crystal & symmetry & method & result \\
\hline
Pb2Cu2Cl7 & C2/m & r2SCAN+U+rVV10 & V$_{zz}$(Pb) -8.42 ×10²¹ V/m²; EFG asymmetry parameter η at the Pb site 0.25; V$_{zz}$(Cu) 14.8 ×10²¹ V/m²; EFG asymmetry parameter η at the Cu site 0.11; abs(C$_Q$) for Cu 78.9 MHz; highest pure quadrupole resonance frequency of copper 39.5 MHz \\
Sr$_2$Zr$_2$Sb$_2$OF$_2$ & I4/mmm, #139 & DFT-r2SCAN & V$_{zz}$(O) -0.68 ×10²¹ V/m²; EFG asymmetry parameter η at the O site 0.67; abs(C$_Q$) for O 0.422 MHz; highest pure quadrupole resonance frequency of oxygen 0.118 MHz; V$_{zz}$(F) -0.65 ×10²¹ V/m²; EFG asymmetry parameter η at the F site 0.13 \\
Hf2MnGa & P4/mmm & DFT-r2SCAN & V$_{zz}$(Hf) 0.89 ×10²¹ V/m²; EFG asymmetry parameter η at the Hf site 0.00; abs(C$_Q$) for Hf 72.2 MHz; highest pure quadrupole resonance frequency of hafnium 15.5 MHz; V$_{zz}$(Mn) 2.96 ×10²¹ V/m²; EFG asymmetry parameter η at the Mn site 0.00 \\
hexagonal Li$_3$P & P6$_3$/mmc, #194 & DFT-r2SCAN & V$_{zz}$(P) 1.23 ×10²¹ V/m²; EFG asymmetry parameter η at the P site 0.00 \\
MgCuAgAu & P4/nmm, #129 & DFT-r2SCAN & V$_{zz}$(Mg) 0.45 ×10²¹ V/m²; EFG asymmetry parameter η at the Mg site 0.00; abs(C$_Q$) for Mg 2.16 MHz; highest pure quadrupole resonance frequency of magnesium 0.648 MHz; V$_{zz}$(Cu) 0.54 ×10²¹ V/m²; EFG asymmetry parameter η at the Cu site 0.00 \\
Cu$_2$HgSnSe$_4$ & Pmn2$_1$, #31 & r2SCAN+rVV10 & V$_{zz}$(Cu) -0.99 ×10²¹ V/m²; EFG asymmetry parameter η at the Cu site 0.86; abs(C$_Q$) for Cu 5.24 MHz; highest pure quadrupole resonance frequency of copper 2.93 MHz; V$_{zz}$(Sn) 1.22 ×10²¹ V/m²; EFG asymmetry parameter η at the Sn site 0.65 \\
Nb6Mo5Si & Immm & DFT-r2SCAN & V$_{zz}$(Si) -0.44 ×10²¹ V/m²; EFG asymmetry parameter η at the Si site 0.76 \\
Na$_2$PdCl$_6$ & P2$_1$/c, #14 & DFT-r2SCAN & V$_{zz}$(Na) 0.33 ×10²¹ V/m²; EFG asymmetry parameter η at the Na site 0.85; abs(C$_Q$) for Na 0.839 MHz; highest pure quadrupole resonance frequency of sodium 0.467 MHz \\
NbVNiIr & Pmmm, #47 & DFT-r2SCAN & V$_{zz}$(Nb) 2.21 ×10²¹ V/m²; EFG asymmetry parameter η at the Nb site 0.60; abs(C$_Q$) for Nb 17.1 MHz; highest pure quadrupole resonance frequency of niobium 2.76 MHz; V$_{zz}$(V) -1.08 ×10²¹ V/m² \\
Ba(XeF$_2$)$_5$(AsF$_6$)$_2$ & Fmmm, #69 & DFT-r2SCAN & V$_{zz}$(Ba) -4.60 ×10²¹ V/m²; EFG asymmetry parameter η at the Ba site 0.20; abs(C$_Q$) for Ba 26.3 MHz; highest pure quadrupole resonance frequency of barium 13.2 MHz; V$_{zz}$(As) 2.84 ×10²¹ V/m²; EFG asymmetry parameter η at the As site 0.06 \\
spinel Co$_3$Se$_4$ & - & DFT-r2SCAN & V$_{zz}$(Se) 1.80 ×10²¹ V/m²; EFG asymmetry parameter η at the Se site 0.00 \\
SrHfCu$_{10}$ & Pmmm, #47 & DFT-r2SCAN & V$_{zz}$(Sr) 6.86 ×10²¹ V/m²; EFG asymmetry parameter η at the Sr site 0.20; abs(C$_Q$) for Sr 50.6 MHz; highest pure quadrupole resonance frequency of strontium 8.41 MHz; V$_{zz}$(Hf) 18.6 ×10²¹ V/m²; EFG asymmetry parameter η at the Hf site 0.48 \\